crystal & space group & method & remark & total spin moment [μB per formula unit] \\
\hline
MnP4O12 & Pbcn & r2SCAN+U & the magnetic order is undecided & 3.00 \\
CoGa3GeY & Cmcm & r2SCAN & - & 0.00 \\
CuFe4Rh15 & P4/mmm & r2SCAN & - & 0.00 \\
BaPd2S4 & P21/m & HSE06 & - & 0.00 \\
Au4Hg2Pb & R-3m & r2SCAN & - & 0.00 \\
Ga4Sb4TeZn & P1 & r2SCAN+rVV10 & - & 0.00 \\
ZnGeO3 & Pnma & r2SCAN & - & 0.00 \\
Ag3Ni12Sn & P4/mmm & TM & another spin order may be lower & 4.62 \\
Ti2BN & Cmcm & r2SCAN & - & 0.00 \\
Au2Fe9Ga10 & C2/m & PBE & another spin order may be lower & 18.29 \\
AgInTe4Zn2 & I-4 & r2SCAN+rVV10 & - & 0.00 \\
Ag6Co3Cu6Ru & Pm & HSE06 & another spin order may be lower & 7.97 \\
TaTeF2 & Immm & HSE06+D3 & - & 0.00 \\
PbPdTl & Fmmm & r2SCAN & - & 0.00 \\
Pt2Ti13N12 & P-3m1 & r2SCAN & - & 0.00 \\
GaMo2O6V & R-3 & r2SCAN+U & the magnetic order is undecided & 0.00 \\